Simulation summary

When orthorhombic intermetallic TiPt (Cmcm, orthorhombic) is calculated with DFT-r2SCAN (remark: doubtful: it relaxed to a cell whose proportions differ from the given one's by over 8%), the cell volume (8 atoms) is 128.5 Å³.
When trigonal In2GaN3 (indium gallium nitride) (P-3m1, trigonal) is calculated with DFT-PBEsol, the cell volume is 69.08 Å³ and the number of formula units Z is 1.
We ran DFT-r2SCAN on Fe3Al2Ge3 (P-1) and found that its cell volume (Z = 2) is 215.4 Å³ and its volume per atom is 13.46 Å³.
We ran DFT-r2SCAN on trigonal CaLaAl2Si2 (calcium lanthanum aluminum silicide) (P-3m1, trigonal) and found that its cell volume is 136.4 Å³ and its number of atoms in the cell is 6.
We ran DFT-r2SCAN on Pd5Cu2Bi (I4/mmm) and found that its cell volume is 242.6 Å³, its number of formula units Z is 2 and its volume per atom is 15.16 Å³.
When tetragonal ZnGeAs2 (P-4m2, tetragonal) is calculated with r2SCAN+rVV10, the cell volume is 89.00 Å³ and the number of atoms in the cell is 4.
We ran DFT-r2SCAN on Ge7Si (P-4m2) and found that its cell volume is 179.2 Å³ and its number of formula units Z is 1.
When trigonal SrSi2 (strontium silicide) (P-3m1, trigonal) is calculated with DFT-PBE, the cell volume is 71.04 Å³ and the number of atoms in the cell is 3.
When SrZnSeO5 (C2/c) is calculated with DFT-HSE06, the cell volume is 393.4 Å³ and the number of formula units Z is 4.
We ran r2SCAN+rVV10 on monoclinic Bi2SnTe5 (bismuth tin telluride) (C2, monoclinic) and found that its cell volume is 5451 Å³ and its number of formula units Z is 20.
When trigonal CdHgTe2 (cadmium mercury telluride) (P3m1, trigonal) is calculated with SevenNet-l3i5 (machine-learned potential), the cell volume is 441.2 Å³ and the number of formula units Z is 3.
When W2SSe3 (P21/m) is calculated with r2SCAN+rVV10, the cell volume (12 atoms) is 240.8 Å³.